Computed values

We ran MACE-MPA-0 (machine-learned potential) on hexagonal Ti3Rh2CoAl3 (P-62m, No. 189) and found that its cell volume V is 133.0 Å³ and its number of atoms in the cell is 9.
When tetragonal thulium(III) phosphate (I4_1/amd, No. 141) is calculated with rev-vdW-DF2, the cell volume V (Z = 4) is 278.6 Å³.
When InTiSbO6 (P312) is calculated with DFT-r2SCAN, the cell volume V (9 atoms) is 105.1 Å³ and the volume per atom is 11.68 Å³.
When hexagonal TaZn2 (P6_3/mmc, No. 194) is calculated with PET-MAD-S 1.6 (machine-learned potential), the cell volume V is 174.4 Å³ and the number of atoms in the cell is 12.